{"compound": "tetragonal Co9Ge4B2", "space_group": "I-42m, No. 121", "method": "r2SCAN meta-GGA", "absolute ratio of negative- to positive-Grüneisen mode contributions to thermal expansion at 300 K, calculated with r²SCAN [%]": 0.00, "orientationally averaged coefficient of linear thermal expansion α_L at 300 K from fully quasiharmonic r²SCAN calculations [ppm/K]": 13.0, "thermally induced film stress on silicon per unit temperature difference (from the r2SCAN expansion coefficient) [MPa/K]": 3.33}